DFT results

Ge₃Si₂C (space group P3m1), -3% [0001] uniaxial strain / GFN1-xTB (tight binding) / mean atomic volume: 19.5 Å^3/atom
V2MoO6 (space group P-31m) / DFT-HSE06 / mean atomic volume: 10.1 Å^3/atom
LiTiSiO₄ (space group Cmcm) / DFT-HSE06 / mean atomic volume: 10.0 Å^3/atom
GaAl₂N₃ (space group I4/mmm) / DFT-HSE06 / mean atomic volume: 8.6 Å^3/atom
BaRh₂Sb (space group R3̄m) / optB88-vdW / mean atomic volume: 24.8 Å^3/atom
Gd9Ti6NbO28 (space group R-3m) / DFT-r2SCAN / mean atomic volume: 12.4 Å^3/atom
PbGe₄SiN₈ (space group I4̄), -1.6% [001] uniaxial strain / DFT-PBEsol / mean atomic volume: 11.9 Å^3/atom
KFeP (space group P4/nmm), pressure: 1.5 GPa / MACE-MPA-0 (machine-learned potential) / mean atomic volume: 23.9 Å^3/atom